* monoclinic Zr2NiSi (space group P2_1/m, no. 11): r2SCAN density of states at the Fermi level 0.81 per eV per atom
* rhombohedral TiSeS (space group R3m, no. 160): r²SCAN+rVV10 avg. Bader vol. (Ti) 9.1 Å^3, avg. Bader vol. (Se) 28.6 Å^3, avg. Bader vol. (S) 26.3 Å^3
* Pd(110) (Fm-3m)/AgInTe2(110) (I-42d) stack: r²SCAN+rVV10 with HSE06 band edges (remark: this method failed a lab check: a barrier's change between two metals on one substrate) Schottky barrier height for electrons 0.229 eV, Schottky barrier height for holes 0.568 eV
* orthorhombic Ca4Be3Au2N4 (space group Amm2, no. 38): HSE06 computed band gap Eg 0.00 eV